* B4 Ca2 Ir1 Rh4 [Fmmm]: r2SCAN 4d-projected electron count per Rh site in the occupied bands 8.3, centre of gravity of the occupied Rh 4d states with respect to the Fermi energy -3.08 eV, 5d-projected electron count per Ir site in the occupied bands 7.9, centre of gravity of the occupied Ir 5d states with respect to the Fermi energy -3.17 eV, 2p-projected electron count per B site in the occupied bands 2.5, centre of gravity of the occupied B 2p states with respect to the Fermi energy -3.86 eV
* Ag2 Ba1 S2 Se2 Sn1 [C2]: r²SCAN+rVV10 4d-projected electron count per Ag site in the occupied bands 9.8, barycentre of the filled part of the Ag 4d band referenced to the valence band edge E$_v$ -4.25 eV, 5p-projected electron count per Ba site in the occupied bands 6.0, barycentre of the filled part of the Ba 5p band referenced to the valence band edge E$_v$ -13.64 eV, 5s-projected electron count per Sn site in the occupied bands 1.2, barycentre of the filled part of the Sn 5s band referenced to the valence band edge E$_v$ -9.43 eV
* Co1 Ni1 V2 [P4/mmm]: r2SCAN 3d-projected electron count per V site in the occupied bands 4.0, centre of gravity of the occupied V 3d states with respect to the Fermi energy -1.96 eV, 3d-projected electron count per Co site in the occupied bands 7.8, centre of gravity of the occupied Co 3d states with respect to the Fermi energy -2.30 eV, 3d-projected electron count per Ni site in the occupied bands 8.8, centre of gravity of the occupied Ni 3d states with respect to the Fermi energy -2.53 eV
* As1 Ga1 Mg2 [Cm]: r2SCAN 4s-projected electron count per Ga site in the occupied bands 1.1, centre of gravity of the occupied Ga 4s states with respect to the Fermi energy -6.99 eV, 4p-projected electron count per Ga site in the occupied bands 2.6, centre of gravity of the occupied Ga 4p states with respect to the Fermi energy -3.15 eV, 4s-projected electron count per As site in the occupied bands 1.8, centre of gravity of the occupied As 4s states with respect to the Fermi energy -11.67 eV
* C$_{14}$H$_{16}$N$_{14}$Zn [C2/m]: r²SCAN+rVV10 1s-projected electron count per H site in the occupied bands 0.7, barycentre of the filled part of the H 1s band referenced to the valence band edge E$_v$ -6.96 eV
* C$_4$H$_9$NO$_2$S [P$\bar{1}$]: r²SCAN+rVV10 2p-projected electron count per C site in the occupied bands 2.6, barycentre of the filled part of the C 2p band referenced to the valence band edge E$_v$ -5.38 eV, 1s-projected electron count per H site in the occupied bands 0.6, barycentre of the filled part of the H 1s band referenced to the valence band edge E$_v$ -6.01 eV, 2p-projected electron count per O site in the occupied bands 4.7, barycentre of the filled part of the O 2p band referenced to the valence band edge E$_v$ -3.32 eV
* Co8 Mn1 S8 [Fm$\bar{3}$m]: r2SCAN 3d-projected electron count per Co site in the occupied bands 7.8, centre of gravity of the occupied Co 3d states with respect to the Fermi energy -2.16 eV, 3d-projected electron count per Mn site in the occupied bands 5.4, centre of gravity of the occupied Mn 3d states with respect to the Fermi energy -3.42 eV, 3p-projected electron count per S site in the occupied bands 4.6, centre of gravity of the occupied S 3p states with respect to the Fermi energy -5.36 eV
* Al1 Mg1 [P4/mmm]: r2SCAN 3p-projected electron count per Al site in the occupied bands 2.8, centre of gravity of the occupied Al 3p states with respect to the Fermi energy -3.12 eV